Pd6AgGa (P4/mmm) by r2SCAN → distance to the convex hull 41 meV per atom, cohesive energy Ec 4.03 eV/atom, total density of states (TDOS) at EF 0.91 per eV per atom, Sommerfeld parameter γ from the bare DOS at EF 17.20 mJ/(mol K²), mass density 11.25 g/cm3
Ag4In3Sn2 (C2/m) by r2SCAN → distance to the convex hull 112 meV per atom, cohesive energy Ec 2.73 eV/atom, total density of states (TDOS) at EF 0.35 per eV per atom, Sommerfeld parameter γ from the bare DOS at EF 7.47 mJ/(mol K²), mass density 8.09 g/cm3, formation enthalpy with spin-orbit coupling 0.067 eV/atom
TaAgAu4 (P4/mmm, #123) by r2SCAN → distance to the convex hull 14 meV per atom, cohesive energy Ec 4.16 eV/atom, total density of states (TDOS) at EF 0.44 per eV per atom, Sommerfeld parameter γ from the bare DOS at EF 6.18 mJ/(mol K²), mass density 17.09 g/cm3, formation enthalpy with spin-orbit coupling -0.083 eV/atom
Ag2Au8Ga (C2/m, #12) by r2SCAN → distance to the convex hull 32 meV per atom, cohesive energy Ec 3.32 eV/atom, total density of states (TDOS) at EF 0.27 per eV per atom, Sommerfeld parameter γ from the bare DOS at EF 6.9 mJ/(mol K²), mass density 16.19 g/cm3, formation enthalpy with spin-orbit coupling -0.052 eV/atom
Ba2Cu7Al12 (P-6, #174) by r2SCAN → distance to the convex hull 89 meV per atom, cohesive energy Ec 3.74 eV/atom, total density of states (TDOS) at EF 0.33 per eV per atom, Sommerfeld parameter γ from the bare DOS at EF 16.2 mJ/(mol K²), mass density 4.81 g/cm3
Sc4RhSb (P21/m, #11) by r2SCAN → distance to the convex hull 94 meV per atom, cohesive energy Ec 4.74 eV/atom, total density of states (TDOS) at EF 0.73 per eV per atom, Sommerfeld parameter γ from the bare DOS at EF 10.26 mJ/(mol K²), mass density 5.23 g/cm3, formation enthalpy with spin-orbit coupling -0.722 eV/atom
Ag2Cl6F (C2/c) by r2SCAN+rVV10 → distance to the convex hull 106 meV per atom, cohesive energy Ec 2.15 eV/atom, total density of states (TDOS) at EF 0.50 per eV per atom, Sommerfeld parameter γ from the bare DOS at EF 10.62 mJ/(mol K²), mass density 3.33 g/cm3
Ba3PdTe2O9 (P-3m1, #164) by r2SCAN → distance to the convex hull 94 meV per atom, cohesive energy Ec 4.61 eV/atom, total density of states (TDOS) at EF 0.03 per eV per atom, Sommerfeld parameter γ from the bare DOS at EF 1.1 mJ/(mol K²), mass density 6.86 g/cm3, formation enthalpy with spin-orbit coupling -1.910 eV/atom